We ran r2SCAN shifted to the HSE06 gap on Na2CeCuF8 (P-1) and found that its 589 nm refractive index along an indicatrix axis inclined at 42° to a is 1.53, its n (λ = 589 nm, E at 45° to b) is 1.58 and its principal index of refraction at λ = 589 nm with vibration direction 15° from c is 1.70.
We ran r2SCAN shifted to the HSE06 gap on Na3Y2AcS6 (C2/m) and found that its refractive index along c* at a wavelength of 589 nm is 2.19, its index of refraction along b at a wavelength of 589 nm is 2.31 and its real part of the refractive index for E ∥ a at 589 nm is 2.31.
We ran r2SCAN+rVV10 shifted to the HSE06 gap on Sr2CdCl6 (P21/c) and found that its 589 nm refractive index along an indicatrix axis inclined at 4° to a is 1.79, its refractive index approximately perpendicular to (001) at a wavelength of 589 nm is 1.80 and its index of refraction along b at a wavelength of 589 nm is 1.81.
When NaAlSi2O6 jadeite is calculated with r2SCAN shifted to the HSE06 gap, the principal index of refraction at λ = 589 nm with vibration direction 31° from c is 1.63, the index of refraction along b at a wavelength of 589 nm is 1.63 and the 589 nm refractive index along an indicatrix axis inclined at 48° to a is 1.64. In experiments on it, the refractive index is 1.66 (jadeite, at 589 nm, mean index).
We ran r2SCAN+U shifted to the HSE06 gap on Ba3CaU2O9 (P-3m1) and found that its n⊥c (λ = 589 nm) is 2.02 and its refractive index for 589 nm light polarised parallel to the c-axis is 2.03.
When KAgCo2Cl6 (C2/c) is calculated with r2SCAN+U+rVV10 shifted to the HSE06 gap, the principal index of refraction at λ = 589 nm with vibration direction 6° from c is 1.77, the index of refraction along b at a wavelength of 589 nm is 1.79 and the n (λ = 589 nm, E nearly ⊥ bc) is 1.83.
When YBiS3 (P21/m) is calculated with r2SCAN shifted to the HSE06 gap + SOC, the principal index of refraction at λ = 589 nm with vibration direction 16° from c is 2.92, the 589 nm refractive index along an indicatrix axis inclined at 16° to a is 3.34 and the index of refraction along b at a wavelength of 589 nm is 3.49.
We ran r2SCAN shifted to the HSE06 gap on LiBa2AgO4 (P4/mmm) and found that its n⊥c (λ = 589 nm) is 2.45 and its refractive index for 589 nm light polarised parallel to the c-axis is 1.94.
When Sr2ZnUS5 (Cmc21) is calculated with r2SCAN shifted to the HSE06 gap, the real part of the refractive index for E ∥ a at 589 nm is 2.98, the index of refraction along b at a wavelength of 589 nm is 2.39 and the refractive index for 589 nm light polarised parallel to the c-axis is 2.35.
When NaNp5S8 (I-4) is calculated with r2SCAN shifted to the HSE06 gap, the n⊥c (λ = 589 nm) is 3.54 and the refractive index for 589 nm light polarised parallel to the c-axis is 3.83.
We ran r2SCAN shifted to the HSE06 gap on zinc chromate(VI) (C2/m) and found that its 589 nm refractive index along an indicatrix axis inclined at 17° to a is 2.31, its index of refraction along b at a wavelength of 589 nm is 2.32 and its principal index of refraction at λ = 589 nm with vibration direction 32° from c is 2.35.
We ran r2SCAN+rVV10 shifted to the HSE06 gap on Cs2RbInO3 (C2/m) and found that its principal index of refraction at λ = 589 nm with vibration direction 39° from c is 1.82, its index of refraction along b at a wavelength of 589 nm is 1.86 and its 589 nm refractive index along an indicatrix axis inclined at 51° to a is 1.87.
When Ba2V3O8(OH) (P21/m) is calculated with r2SCAN+U shifted to the HSE06 gap, the index of refraction along b at a wavelength of 589 nm is 1.98, the n (λ = 589 nm, E nearly ⊥ bc) is 1.98 and the principal index of refraction at λ = 589 nm with vibration direction 8° from c is 2.07.
When NaNbS6 (Cc) is calculated with r2SCAN shifted to the HSE06 gap, the 589 nm refractive index along an indicatrix axis inclined at 7° to a is 2.74, the index of refraction along b at a wavelength of 589 nm is 2.78 and the refractive index approximately perpendicular to (001) at a wavelength of 589 nm is 2.92.
We ran r2SCAN+rVV10 shifted to the HSE06 gap on Ba4SnI4 (C2/m) and found that its 589 nm refractive index along an indicatrix axis inclined at 57° to a is 1.82, its index of refraction along b at a wavelength of 589 nm is 1.89 and its principal index of refraction at λ = 589 nm with vibration direction 31° from c is 2.23.
When K4ReO4 (C2/m) is calculated with r2SCAN shifted to the HSE06 gap, the 589 nm refractive index along an indicatrix axis inclined at 6° to a is 1.79, the principal index of refraction at λ = 589 nm with vibration direction 24° from c is 1.88 and the n (λ = 589 nm, E at 10° to b) is 1.94.